Computed values

| formula | symmetry | functional | result |
|---|---|---|---|
| InGa2NSb2 | I-4m2 | GGA-PBEsol | unit cell volume 279.6 Å³; number of atoms in the cell 12 |
| Pb<sub>2</sub>YInS<sub>5</sub> | Cmc2<sub>1</sub>, #36 | r2SCAN+rVV10 | cell volume V (36 atoms) 879.8 Å³ |
| ZrSnSe<sub>3</sub>Te | P3m1, #156 | PBE+D3(BJ) | cell volume V (6 atoms) 156.5 Å³ |
| Ga<sub>2</sub>Si<sub>2</sub>O<sub>7</sub> | C2/m, #12 | SevenNet-l3i5 (machine-learned potential) | unit-cell volume 236.2 Å³; number of formula units Z 2 |
| InGaAs2 | P3m1 | GGA-PBEsol | unit cell volume 101.8 Å³; number of atoms in the cell 4; volume per atom 25.45 Å³ |
| Ca<sub>2</sub>ReMnH<sub>6</sub> | Fm-3m, #225 | r2SCAN meta-GGA | conventional cell volume (Z = 4) 400.0 Å³; volume per atom 10.00 Å³ |
| In<sub>2</sub>AlTeSe<sub>2</sub> | Cm, #8 | PET-OMAD-S+D3(BJ) (machine-learned potential) | unit cell volume 665.0 Å³; number of formula units Z 4 |
| KBaPt<sub>2</sub>P<sub>2</sub> | P2<sub>1</sub>, #4 | GGA-PBE | unit cell volume (Z = 2) 281.5 Å³ |